Calculated properties

[N12] Heusler VNi₂Ga: conventional cell volume (16 atoms) = 188.3 Å³
[PET-OMAD-S (machine-learned potential)] KCuCdS₂ [#67]: unit cell volume = 471.7 Å³, number of formula units Z = 4, volume per atom = 23.59 Å³
[DFT (r2SCAN)] Pd₇As₂Te₂ [#44]: unit-cell volume (Z = 2) = 387.4 Å³
[DFT-PBE] Lu₂ScAlO₆ [#123]: cell volume = 113.0 Å³, number of atoms in the cell = 10
[rev-vdW-DF2] LuSBr [Pmmn]: conventional cell volume (Z = 2) = 166.6 Å³
[DFT-PBEsol] Ni5S7O [Cm]: cell volume V = 372.7 Å³, number of formula units Z = 2, volume per atom = 14.33 Å³
[PET-OMAD-S (machine-learned potential)] Ca₃Hg₂As₃P [#8]: conventional cell volume = 407.7 Å³, number of formula units Z = 2
[DFT (r2SCAN)] SrLa2HfO6 [R3]: volume of the unit cell (hexagonal axes) = 476.6 Å³, number of atoms in the cell = 30
[optB88-vdW] Ba₂RuTlO₆ [#225] (remark: not the ground state): conventional cell volume (40 atoms) = 600.7 Å³, volume per atom = 15.02 Å³
[DFT-PBEsol] ordered Mg₀.₅Zn₀.₅Te [#160]: volume of the conventional unit cell (hexagonal axes) = 367.5 Å³, number of atoms in the cell = 12
[MACE-MPA-0 (machine-learned potential)] LiCd [#221]: volume of the unit cell = 36.71 Å³, number of formula units Z = 1
[PET-MAD-S 1.6 (machine-learned potential)] SrLaAgZn [#6] (remark: doubtful: it relaxed to a cell whose proportions differ from the given one's by over 8%): unit cell volume (Z = 1) = 116.7 Å³
[DFT-PBE] LiTaIrGa [#216]: unit-cell volume (Z = 4) = 233.4 Å³
[DFT-PBEsol] ZrHf₃O₈ [#47]: unit cell volume = 150.3 Å³, number of formula units Z = 1
[GFN1-xTB (tight binding)] SnSi₄Ge₅ [#82]: unit cell volume = 477.0 Å³, number of formula units Z = 2, volume per atom = 23.85 Å³
[DFT (r2SCAN)] TaWN [#129]: volume of the unit cell (6 atoms) = 74.52 Å³
[DFT-PBEsol] Ta₂W₂Ru [#12]: cell volume (Z = 2) = 159.3 Å³, volume per atom = 15.93 Å³
[DFT (r2SCAN)] Rh4Co [R-3m] (remark: doubtful): unit cell volume (hexagonal axes, Z = 3) = 199.3 Å³
[DFT (r2SCAN)] Ti4MoIr3 [I4/mmm]: volume of the unit cell = 238.9 Å³, number of formula units Z = 2
[DFT-PBEsol] Ti5Mo [Cmmm]: unit-cell volume = 196.0 Å³, number of formula units Z = 2
[DFT (r2SCAN)] LaPbAlTiO6 [F-43m]: cell volume = 460.6 Å³, number of formula units Z = 4
[r2SCANh] CuGa₁₄TaN₁₆ [#25]: cell volume V (32 atoms) = 367.0 Å³
[DFT-PBE] GeSi₂C₃ [#44]: unit cell volume = 135.7 Å³, number of atoms in the cell = 12, volume per atom = 11.31 Å³
[DFT (r2SCAN)] CsMn2NbWSi8O24 [P2]: unit-cell volume = 520.6 Å³, number of formula units Z = 1